First-principles data

r2SCAN+U+rVV10 shifted to the HSE06 gap run on potassium mercury nickel chloride (KHgNiCl6) [C2, No. 5] finished: zero-frequency electronic refractive index = 2.73, optical dielectric constant = 7.46, index of refraction n for 589 nm light = 1.96, long-wavelength refractive-index anisotropy = 1.299, refractive-index anisotropy at 589 nm = 0.612, direct absorption edge (α = 1 μm⁻¹) = 0.66 eV
r2SCAN meta-GGA run on terbium cobalt silicide (TbCoSi2) [Cmcm, No. 63] (remark: 4f levels left out) finished: calculated band gap = 0.00 eV
r2SCAN+rVV10 run on cesium silver magnesium bromide (Cs2Ag2MgBr6) [R-3m, No. 166] finished: principal EFG component V_zz at the Mg site = -0.122 ×10²¹ V/m², asymmetry parameter of the electric field gradient at Mg = 0.00, absolute value of eQV_zz/h at the magnesium nucleus = 0.586 MHz, highest Mg NQR frequency = 0.176 MHz, principal EFG component V_zz at the Br site = 21.3 ×10²¹ V/m², asymmetry parameter of the electric field gradient at Br = 0.29
r2SCAN+U run on Gd2 Mn1 O7 Sb1 [Imma, No. 74] finished: effective density of states in the valence band at 300 K = 1.2e+20 per cm³, E(VB) − E(VB−1) in the spin channel of the valence-band maximum = 0.32 eV, depth of the opposite-spin valence-band top below the VBM = 1.74 eV
r2SCAN shifted to the HSE06 gap run on lithium cerium neptunium selenide (Li3CeNp2Se6) [C2/m, No. 12] finished: refractive index at 589 nm normal to the ab plane = 2.62, refractive index at 589 nm for light polarized along b = 2.94, RI at 589 nm (along a) = 3.68
HSE06 hybrid DFT run on monoclinic hafnium oxide [P21/c, No. 14], pair made of La on the Hf site and In on the Hf site finished: metastable E(2-/-) - E_VBM = 1.29 eV, metastable E_CBM - E(2-/-) = 4.39 eV
r2SCAN+rVV10 run on LaMnInTe3 [Pnma] finished: electron m* (∥ a) = 2.4 m_e, m_e* along c = 2.8 m_e, electron m* (∥ b) = 4.2 m_e
r2SCAN meta-GGA run on calcium palladium arsenide (CaPd2As) [Pnma, No. 62] finished: 3d-projected local density of states at the Fermi level per eV per calcium atom = 0.19, 4d-projected local density of states at the Fermi level per eV per palladium atom = 0.31, 4s-projected local density of states at the Fermi level per eV per arsenic atom = 0.035, 4p-projected local density of states at the Fermi level per eV per arsenic atom = 0.54